{"compound": "Pd2Ga2Al", "space_group": "P-3m1", "method": "DFT-PBEsol", "unit cell volume [Å³]": 79.37, "number of atoms in the cell": 5, "volume per atom [Å³]": 15.87}
{"compound": "zinc-blende SiGe", "space_group": "F-43m", "method": "DFT-PBE", "cell volume [Å³]": 175.5, "number of atoms in the cell": 8}
{"compound": "K3LiTl2I6", "space_group": "C2/m", "method": "r²SCAN+rVV10", "unit cell volume [Å³]": 961.4, "number of formula units Z": 2, "volume per atom [Å³]": 40.06}
{"compound": "EuCu3Si7", "space_group": "R-3c", "method": "PBE+U", "unit cell volume (hexagonal axes) [Å³]": 1042, "number of formula units Z": 6}
{"compound": "Ag4Al3", "space_group": "Cm", "method": "r²SCAN+D3(BJ)", "conventional cell volume (14 atoms) [Å³]": 225.4, "volume per atom [Å³]": 16.10}
{"compound": "trigonal LiNbO3", "method": "PET-MAD-S 1.6 (machine-learned potential)", "cell volume V (hexagonal axes, 30 atoms) [Å³]": 316.1, "volume per atom [Å³]": 10.54}
{"compound": "MgScNO", "space_group": "Pmma", "method": "DFT-PBEsol", "volume of the unit cell [Å³]": 98.09, "number of formula units Z": 2}
{"compound": "HfS2", "space_group": "C2/m", "method": "PBE+D3(BJ)", "cell volume (6 atoms) [Å³]": 129.4, "volume per atom [Å³]": 21.56}
{"compound": "2H-Ag", "method": "EAM (force field)", "volume of the unit cell [Å³]": 34.20, "number of atoms in the cell": 2}
{"compound": "Cs2CrBr6", "space_group": "Fm-3m", "method": "DFT-PBEsol", "volume of the conventional unit cell (Z = 4) [Å³]": 1154}
{"compound": "Ni5Pt6Ge", "space_group": "Immm", "method": "DFT (r2SCAN)", "unit cell volume (Z = 2) [Å³]": 321.1}
{"compound": "TiCu2Al5", "space_group": "I4/mmm", "method": "BEEF-vdW", "volume of the conventional unit cell (Z = 2) [Å³]": 234.0}